Computed values

Calculations on BaY2O4 in Cmcm with DFT-r2SCAN yield an occupation n_5p per Ba atom of 5.9, a barycentre of the filled part of the Ba 5p band referenced to the valence band edge Ev of -10.35 eV, an occupation n_4d per Y atom of 1.2, a barycentre of the filled part of the Y 4d band referenced to the valence band edge Ev of -1.83 eV, an occupation n_2p per O atom of 5.1 and a barycentre of the filled part of the O 2p band referenced to the valence band edge Ev of -1.28 eV.
With DFT-r2SCAN, we obtain for CaCrCuAs2 in I-4m2 an occupation n_4p per As atom of 4.2 and an occupied As 4p band centre relative to EF of -3.43 eV.
With DFT-r2SCAN, we obtain for Ir3S8 in R-3 an occupation n_5d per Ir atom of 7.5, an occupied Ir 5d band centre relative to EF of -4.27 eV, an occupation n_3p per S atom of 4.2 and an occupied S 3p band centre relative to EF of -5.31 eV.
Calculations on Ba11Sr4 in P4_2/mnm with DFT-r2SCAN yield an occupation n_5p per Ba atom of 6.0 and an occupied Ba 5p band centre relative to EF of -14.76 eV.
Calculations on GdPd2Ge in Pnma with DFT-r2SCAN yield an occupation n_5d per Gd atom of 2.0, an occupied Gd 5d band centre relative to EF of -2.82 eV, an occupation n_4f per Gd atom of 7.1, an occupied Gd 4f band centre relative to EF of -5.56 eV, an occupation n_4d per Pd atom of 9.3 and an occupied Pd 4d band centre relative to EF of -3.49 eV.
With DFT-r2SCAN, we obtain for alpha-Mg4B2S6O25 an occupation n_2p per B atom of 1.2, a barycentre of the filled part of the B 2p band referenced to the valence band edge Ev of -7.17 eV, an occupation n_3p per S atom of 1.2, a barycentre of the filled part of the S 3p band referenced to the valence band edge Ev of -6.44 eV, an occupation n_2p per O atom of 5.0 and a barycentre of the filled part of the O 2p band referenced to the valence band edge Ev of -3.12 eV.
With DFT-r2SCAN, we obtain for Zr3Ni4Bi2Sb2 in I-42m an occupation n_4d per Zr atom of 3.2, a barycentre of the filled part of the Zr 4d band referenced to the valence band edge Ev of -2.19 eV, an occupation n_3d per Ni atom of 8.9, a barycentre of the filled part of the Ni 3d band referenced to the valence band edge Ev of -1.83 eV, an occupation n_6s per Bi atom of 1.6 and a barycentre of the filled part of the Bi 6s band referenced to the valence band edge Ev of -11.35 eV.
With DFT-r2SCAN, we obtain for Bi12RuO20 in I23 an occupation n_6s per Bi atom of 1.7, a barycentre of the filled part of the Bi 6s band referenced to the valence band edge Ev of -9.97 eV, an occupation n_6p per Bi atom of 1.4, a barycentre of the filled part of the Bi 6p band referenced to the valence band edge Ev of -5.17 eV, an occupation n_4d per Ru atom of 6.0 and a barycentre of the filled part of the Ru 4d band referenced to the valence band edge Ev of -3.59 eV.